Computed values

compound	space group	case	functional	result
BaRuAs	P4/nmm	-2% biaxial strain in the (001) plane	r²SCAN	volume 28.5 Å³ per atom
BaFeSn$_3$	I4mm	-	r²SCAN	plasma frequency 1.91 eV; rms Fermi velocity 3.31 ×10⁵ m/s; resistivity times mean free path 52.4 ×10⁻¹⁶ Ω m²; lowest plasma frequency 1.31 eV; highest plasma frequency 2.14 eV; resistivity times mean free path along best axis 42.6 ×10⁻¹⁶ Ω m²